Simulation summary

Compound  Symmetry  Case  Functional  Surface electron affinity [eV]
phenakite-type lithium tetrafluoroberyllate (21-31) surface  -  outermost layer Li, subsurface Li and 3 F, from the bulk band edges  HSE  0.27
NaEu(C$_2$O$_4$)(SO$_3$)·3H$_2$O (001) surface  P-1, #2  outermost layer C, subsurface OH, from the bulk band edges  r2SCAN+rVV10  3.88
O4 Sr3 Zn1 (221) surface  Cmmm, #65  outermost layer O, subsurface SrZn, from the bulk band edges  r²SCAN  1.57
MgBr$_2$ (magnesium bromide)  P-3m1, #164  (10-10) slab, outermost layer Br, subsurface Mg, from the bulk band edges  HSE  2.67